Computed values

MgW4O12 (space group P1, triclinic) | r2SCAN+U and HSE06 | position of the strongest infrared absorption band 623 cm^-1 | band strength A of the most intense IR absorption 5517 km/mol | sum of IR intensities 33628 km/mol | highest polar LO phonon frequency 969 cm^-1
Mg2ZnWN4 (space group I-42m) | r2SCAN | position of the strongest infrared absorption band 715 cm^-1 | band strength A of the most intense IR absorption 3825 km/mol | sum of IR intensities 7871 km/mol | highest polar LO phonon frequency 848 cm^-1
CeSF (space group P4/nmm) | r2SCAN+U and PBEsol+U | position of the strongest infrared absorption band 181 cm^-1 | band strength A of the most intense IR absorption 1050 km/mol | sum of IR intensities 1540 km/mol | highest polar LO phonon frequency 394 cm^-1
B3AsO6 (space group C2) | r2SCAN | position of the strongest infrared absorption band 1396 cm^-1 | band strength A of the most intense IR absorption 2694 km/mol | sum of IR intensities 10797 km/mol | highest polar LO phonon frequency 1542 cm^-1
SrTi2O5 (space group C2) | r2SCAN | position of the strongest infrared absorption band 279 cm^-1 | band strength A of the most intense IR absorption 1364 km/mol | sum of IR intensities 11672 km/mol | highest polar LO phonon frequency 878 cm^-1
CaHfSi2O7 (space group C2, monoclinic) | r2SCAN | position of the strongest infrared absorption band 926 cm^-1 | band strength A of the most intense IR absorption 2222 km/mol | sum of IR intensities 9957 km/mol | highest polar LO phonon frequency 1097 cm^-1
BaCoRuO6 (space group P312, trigonal) | r2SCAN+U and HSE06 | position of the strongest infrared absorption band 637 cm^-1 | band strength A of the most intense IR absorption 3305 km/mol | sum of IR intensities 6536 km/mol | highest polar LO phonon frequency 706 cm^-1
Li2CrF6 (space group P21/c, monoclinic) | r2SCAN+U and HSE06 | position of the strongest infrared absorption band 345 cm^-1 | band strength A of the most intense IR absorption 606 km/mol | sum of IR intensities 3517 km/mol | highest polar LO phonon frequency 735 cm^-1
Al3CrO6 (space group Pc, monoclinic) | r2SCAN+U and HSE06 | position of the strongest infrared absorption band 556 cm^-1 | band strength A of the most intense IR absorption 1326 km/mol | sum of IR intensities 8343 km/mol | highest polar LO phonon frequency 866 cm^-1
CaHfV2O8 (space group I-4m2, tetragonal) | r2SCAN | position of the strongest infrared absorption band 775 cm^-1 | band strength A of the most intense IR absorption 6234 km/mol | sum of IR intensities 12847 km/mol | highest polar LO phonon frequency 981 cm^-1
Ca4GeS5 (space group I4, tetragonal) | r2SCAN | position of the strongest infrared absorption band 235 cm^-1 | band strength A of the most intense IR absorption 1042 km/mol | sum of IR intensities 5129 km/mol | highest polar LO phonon frequency 342 cm^-1
BaCu2(TeO3)2Cl2 (space group P21) | r2SCAN and HSE06 | position of the strongest infrared absorption band 619 cm^-1 | band strength A of the most intense IR absorption 1165 km/mol | sum of IR intensities 6306 km/mol | highest polar LO phonon frequency 750 cm^-1
Na2PbP2O7 (space group P-1, triclinic) | r2SCAN | position of the strongest infrared absorption band 1060 cm^-1 | band strength A of the most intense IR absorption 1734 km/mol | sum of IR intensities 7480 km/mol | highest polar LO phonon frequency 1204 cm^-1
Sc2GaF9 (space group P-3m1, trigonal) | r2SCAN | position of the strongest infrared absorption band 534 cm^-1 | band strength A of the most intense IR absorption 1452 km/mol | sum of IR intensities 5355 km/mol | highest polar LO phonon frequency 686 cm^-1
Th2S5 (space group Pbcn) | r2SCAN | position of the strongest infrared absorption band 130 cm^-1 | band strength A of the most intense IR absorption 607 km/mol | sum of IR intensities 4054 km/mol | highest polar LO phonon frequency 404 cm^-1
GaAl3N4 (space group Pmn21, orthorhombic) | r2SCAN | position of the strongest infrared absorption band 600 cm^-1 | band strength A of the most intense IR absorption 2301 km/mol | sum of IR intensities 8108 km/mol | highest polar LO phonon frequency 888 cm^-1
Ba(OH)Cl (space group Pnma, orthorhombic) | r2SCAN | position of the strongest infrared absorption band 678 cm^-1 | band strength A of the most intense IR absorption 208 km/mol | sum of IR intensities 1333 km/mol | highest polar LO phonon frequency 3708 cm^-1
Rb2ThMo3O12 (space group C2/c, monoclinic) | r2SCAN | position of the strongest infrared absorption band 787 cm^-1 | band strength A of the most intense IR absorption 2228 km/mol | sum of IR intensities 12223 km/mol | highest polar LO phonon frequency 975 cm^-1
Na2NiO2 (space group Cmc21, orthorhombic) | r2SCAN+U | position of the strongest infrared absorption band 539 cm^-1 | band strength A of the most intense IR absorption 857 km/mol | sum of IR intensities 1606 km/mol | highest polar LO phonon frequency 678 cm^-1
Mo2TeSe3 (space group P-6m2) | r2SCAN+rVV10 and r2SCAN | position of the strongest infrared absorption band 242 cm^-1 | band strength A of the most intense IR absorption 148 km/mol | sum of IR intensities 293 km/mol | highest polar LO phonon frequency 349 cm^-1
Ba2(O2)F2 (space group C2/m, monoclinic) | r2SCAN | position of the strongest infrared absorption band 188 cm^-1 | band strength A of the most intense IR absorption 406 km/mol | sum of IR intensities 1454 km/mol | highest polar LO phonon frequency 379 cm^-1
CaGeO3 perovskite (space group Pnma, orthorhombic) | r2SCAN | position of the strongest infrared absorption band 287 cm^-1 | band strength A of the most intense IR absorption 599 km/mol | sum of IR intensities 4298 km/mol | highest polar LO phonon frequency 763 cm^-1
Gd4Hf3O12 (space group P-1) | r2SCAN and HSE06 | position of the strongest infrared absorption band 258 cm^-1 | band strength A of the most intense IR absorption 2568 km/mol | sum of IR intensities 17869 km/mol | highest polar LO phonon frequency 729 cm^-1
Ca3TeO6 (space group R-3, rhombohedral) | r2SCAN | position of the strongest infrared absorption band 410 cm^-1 | band strength A of the most intense IR absorption 1913 km/mol | sum of IR intensities 6351 km/mol | highest polar LO phonon frequency 725 cm^-1